Simulation summary

| crystal | symmetry | system | functional | remark | result |
|---|---|---|---|---|---|
| orthorhombic Mg3 N3 W1 | Cmcm | - | r²SCAN | - | bulk modulus 146 GPa |
| trigonal O6 Sn1 Sr1 W1 | P-31c | - | r²SCAN | - | field gradient Vzz (Sr) -0.86 ×10²¹ V/m²; field gradient's asymmetry (Sr) 0.00; quadrupole coupling size (Sr) 6.31 MHz; highest NQR line (Sr) 1.05 MHz; field gradient Vzz (Sn) 2.26 ×10²¹ V/m²; field gradient's asymmetry (Sn) 0.00 |
| tetragonal Br4 Cl1 Cs1 | I4_1/amd | - | r2SCAN+rVV10 | - | electrons per atom (filled shells, Cs 5p) 6.0; band centre from the valence band top (filled shells, Cs 5p) -7.31 eV; electrons per atom (filled shells, Br 4p) 5.1; band centre from the valence band top (filled shells, Br 4p) -2.00 eV; electrons per atom (filled shells, Cl 3p) 5.3; band centre from the valence band top (filled shells, Cl 3p) -1.62 eV |
| cubic ZrN(100)/cubic NaF(100) interface | - | - | r2SCAN+rVV10 | - | shortest distance across 2.37 Å; interface dipole 2.10 eV |
| monoclinic Ge4 Ir1 Rh3 | Pm | - | r²SCAN | - | volume 15.2 Å³/atom |
| monoclinic ordered K0.75Na0.25Si | P2_1/c | - | HSE | - | calculated least direct gap 1.92 eV; calculated band gap with spin-orbit coupling 1.74 eV |
| tetragonal Ge1 Nb1 Zr1 | I4/mmm | - | MACE-MPA-0 (machine-learned potential) | - | elastic constant C44 90.29 GPa; Poisson's ratio (Hill average) 0.291 |
| cubic Al1 Li1 Si1 | F-43m | electron transport | r2SCAN with spin–orbit coupling | The undoped crystal's own electrons and holes change the coefficient by 10 μV/K or more up to 10¹⁹ per cm³ at 600 K and up to 10²⁰ at 900 K, and the second set's often at heavier doping and lower temperature too. Those values, of which some even have their sign reversed, hang on the gap, and on giving electrons and holes the same relaxation time. r2SCAN usually makes a gap too narrow. HSE06 gives these bands a gap of 0.47 eV | highest power factor over relaxation time (300 K) 7.8 ×10¹⁰ W/(m K² s); highest power factor over relaxation time (600 K) 21 ×10¹⁰ W/(m K² s); highest power factor over relaxation time (900 K) 47 ×10¹⁰ W/(m K² s) |